Simulation summary

rutile tin dioxide [P42/mnm], Cu_i, in the growth limit that most favours this defect by r2SCAN with HSE06 band edges → formation energy with Fermi level at valence band top (charge +3) -2.53 eV, formation energy with Fermi level at valence band top (charge +2) -2.23 eV, formation energy with Fermi level at valence band top (charge 0) 2.77 eV